Calculated properties

r²SCAN+rVV10 gives BaZnF4 (space group Cmcm, orthorhombic) a volume of the unit cell of 337.2 Å³ and a number of atoms in the cell of 24.
HSE06+D3 predicts that dry ice (CO2) has a volume of the unit cell (Z = 4) of 183.4 Å³.
PET-OMAD-S (machine-learned potential) gives TaNbB2 (space group P4/mmm, tetragonal) a volume of the unit cell (4 atoms) of 47.96 Å³ and a volume per atom of 11.99 Å³.
LDA predicts that WRuPtNi (space group I-4m2, tetragonal) has a volume of the unit cell (8 atoms) of 106.6 Å³ and a volume per atom of 13.32 Å³.
r²SCAN+D3(BJ) predicts that zinc-blende BP (space group F-43m, cubic) has a volume of the unit cell (8 atoms) of 92.30 Å³.
HSE predicts that Sb4O4TeS (space group Cmmm) has a volume of the unit cell (Z = 2) of 344.1 Å³ and a volume per atom of 17.20 Å³.
r²SCAN predicts that YAsO4 (space group P4/nbm, tetragonal) has a volume of the unit cell of 139.3 Å³ and a number of atoms in the cell of 12.
r²SCAN+D4 gives HfSiTe (space group P4/nmm, tetragonal) a volume of the unit cell (6 atoms) of 134.7 Å³.
SCAN gives fcc Ag a volume of the unit cell of 67.65 Å³ and a number of atoms in the cell of 4.
OFR2 gives Ti2FeH2 (space group I4/mmm, tetragonal) a volume of the unit cell of 92.46 Å³ and a number of atoms in the cell of 10.
r²SCAN predicts that CaNi8F24 (space group R32, rhombohedral) has a volume of the unit cell (hexagonal axes) of 1167 Å³ and a number of atoms in the cell of 99.
MACE-MPA-0 (machine-learned potential) predicts that Ge5Si9 (space group R3m) has a volume of the unit cell (hexagonal axes, Z = 3) of 897.3 Å³.
GGA-PBEsol predicts that LiRh2Si (space group Fm-3m, cubic) has a volume of the unit cell (Z = 4) of 187.6 Å³ and a volume per atom of 11.72 Å³.
HSE gives CoInSn (space group F-43m) a volume of the unit cell (Z = 4) of 228.2 Å³ and a volume per atom of 19.01 Å³.
r²SCAN gives Pt3CoSi4 (space group P2_1/m, monoclinic) a volume of the unit cell of 226.3 Å³ and a number of atoms in the cell of 16.
PET-MAD-S 1.6 (machine-learned potential) predicts that TeS (space group P6_3mc, hexagonal) has a volume of the unit cell (4 atoms) of 155.7 Å³.